Simulation summary

DFT-PBEsol gives PbZrCaSrO6 [#146] a cell volume (hexagonal axes, Z = 3) of 417.8 Å³.